DFT results

Formula & Space group & Theory & Result \\
\hline
Fe$_{3}$As & P6$_{3}$/mmc & DFT (r2SCAN) & unit cell volume 100.9 Å³; number of formula units Z 2 \\
Sr$_{2}$SnZrO$_{6}$ & Pmm2 & DFT (PBEsol) & cell volume V 137.9 Å³; number of formula units Z 1 \\